{"formula": "Nb₆SiB₂", "sg": "#189", "xc": "GGA-PBE", "cell volume V (Z = 1) [Å³]": 134.8}
{"formula": "Cd₄Hg₂S₄TeSe", "sg": "#1", "xc": "HSE", "unit-cell volume [Å³]": 331.9, "number of atoms in the cell": 12}